DFT results

[r2SCAN] YMoN3 [Ama2], at a temperature of 300 K: median group velocity vg of the heat carriers in the direction of maximum thermal conductivity = 3.1 km/s, median phonon lifetime (heat-carrying modes, κ_max direction) = 6.0 ps
[r2SCAN] palladium(II) sulfate [C2/c], at a temperature of 600 K: median group velocity vg of the heat carriers in the direction of maximum thermal conductivity = 2.4 km/s, median phonon lifetime (heat-carrying modes, κ_max direction) = 8.8 ps
[r2SCAN+U] Cr(SO4)F [C2/c], at a temperature of 300 K: median group velocity vg of the heat carriers in the direction of maximum thermal conductivity = 3.3 km/s, median phonon lifetime (heat-carrying modes, κ_max direction) = 7.9 ps
[r2SCAN] BaCa(CO3)2 [P321], at 300 K: median vg (heat carriers) = 2.6 km/s
[r2SCAN] phenacite-type germanium(IV) nitride, at a temperature of 300 K: median speed of heat-carrying phonons along the lowest-κ direction = 2.8 km/s, median τ of heat-carrying phonons along the direction of lowest κ = 34 ps
[r2SCAN+rVV10] AuPS2 [Pm], at a temperature of 300 K: median group velocity vg of the heat carriers in the direction of maximum thermal conductivity = 3.9 km/s, median phonon lifetime (heat-carrying modes, κ_max direction) = 4.4 ps
[r2SCAN] Dy3BeCrS7 [P63], at 300 K: median group velocity vg of the heat carriers in the direction of maximum thermal conductivity = 2.0 km/s, median phonon lifetime (heat-carrying modes, κ_max direction) = 12 ps
[r2SCAN] Ca2HfS4 [Cmmm], at a temperature of 600 K: median group velocity vg of the heat carriers in the direction of maximum thermal conductivity = 2.3 km/s, median phonon lifetime (heat-carrying modes, κ_max direction) = 4.1 ps